{"formula": "Ba3SrHf4O12", "sg": "No. 38", "case": "+3.6% biaxial strain in the (001) plane", "xc": "PBEsol", "longest distance from O to its first shell of neighbours [Å]": 2.154, "strain normal to the (001) plane [%]": -2.014}